{"formula": "Au2Rb4IBr", "sg": "P2/m", "xc": "r²SCAN+rVV10", "cell volume (8 atoms) [Å³]": 339.2}